According to TASK, ScTaO4 (I41md) has an electron effective mass of 1.06 m_e. According to r2SCAN+rVV10, R-3m RbTbSe2(10-11) on I-42d CuAlSe2(110) has a work of separation of 0.367 J/m², a shortest distance across of 2.38 Å and an interface dipole of -1.38 eV. At the r²SCAN level, the (210) face of Pd$_2$In (Pnma) shows a surface energy of 1.20 J/m2. At the HSE06+D3(BJ) level, phosphorus on the sulfur site (site 2 of 3) in Zr$_2$TiS$_6$ (P$\bar{3}$m1) (1 in 24) shows a calculated widest gap near the Fermi level of 0.872 eV and a calculated gap between filled and empty levels of 0.000 eV. According to r²SCAN, Ba$_5$SrLa$_2$Fe$_4$O$_{15}$ (Cc) has a mean field temperature of 353 K and a Curie Weiss temperature of -337 K. At the HSE06 with spin–orbit coupling level, negative charge carriers (e⁻) in ordered Sr$_{0.5}$Ca$_{0.5}$F$_2$ (R$\bar{3}$m) shows a highest power factor over relaxation time (300 K) of 3.1 ×10¹⁰ W/(m K² s), a highest power factor over relaxation time (600 K) of 8.5 ×10¹⁰ W/(m K² s) and a highest power factor over relaxation time (900 K) of 15 ×10¹⁰ W/(m K² s). At the r2SCAN+rVV10 level, C$_{16}$H$_{14}$N$_2$O$_5$ (P$\bar{1}$) shows an electrons per atom (filled shells, C 2p) of 2.7, a band centre from the valence band top (filled shells, C 2p) of -5.35 eV, an electrons per atom (filled shells, H 1s) of 0.6, a band centre from the valence band top (filled shells, H 1s) of -5.90 eV, an electrons per atom (filled shells, O 2p) of 4.4 and a band centre from the valence band top (filled shells, O 2p) of -4.70 eV. According to MACE-MPA-0+D3(BJ) (machine-learned potential), KFeO$_3$ (R$\bar{3}$) (remark: without LO-TO splitting) has a highest zone-center phonon of 478 cm-1. At the LDA level, KMg$_4$Sb$_3$ (P4/mmm) shows a hole mass (harmonic mean over directions) of 0.409 m_e, an elastic constant C11 of 66.45 GPa, an elastic constant C12 of 12.68 GPa, an elastic constant C13 of 11.82 GPa and an elastic constant C33 of 44.10 GPa. At the r2SCAN+U and HSE06 level, BaMoF$_6$ (P$\bar{1}$) shows an electronic permittivity of 2.48, an ionic permittivity of 6.61, a refractive index of 1.57, a birefringence of 0.053, a reflectance below the gap of 0.050 and an electronic polarisability of 9.17 Å³ per formula unit. According to r2SCAN+rVV10, AuPClF$_3$ (Pnma) (remark: without LO-TO splitting) has a highest zone-center phonon of 937 cm-1. At the r²SCAN level, Mg$_2$RhAu (Fm$\bar{3}$m) shows an interband ε2 (0.5 eV) of 26, an interband ε2 (0.75 eV) of 15, an interband ε2 (1 eV) of 13, an interband ε2 (1.25 eV) of 15, an interband ε2 (1.5 eV) of 15 and an interband ε2 (2 eV) of 9.4. At the HSE06 level, fluorine on the sulfur site in CdAl$_4$Sb$_4$S (R3m) shows a transition level above valence band (+1/-1) of 1.07 eV and a transition level below conduction band (+1/-1) of 0.28 eV. At the r2SCAN with spin–orbit coupling level, K$_2$LaYS$_4$ (P2/m) shows a valence split off energy of 0.11 eV, a valence spin splitting of 0.00 meV, a valence spin splitting coefficient α of 0.00 eV Å, a conduction spin splitting of 0.00 meV and a conduction spin splitting coefficient α of 0.00 eV Å. At the r²SCAN level, the (110) surface of beta-PtO2 (Pnnm) (ending in O over O and 2 Pt) shows a work function of 7.03 eV. At the r2SCAN+rVV10 level, Cu$_3$AgPO$_2$ (P3m1) shows a density of 6.94 g/cm³, an energy above competing phases of 229 meV/atom, a cohesive energy of 4.19 eV/atom and a states at Fermi level of 0.15 per eV per atom.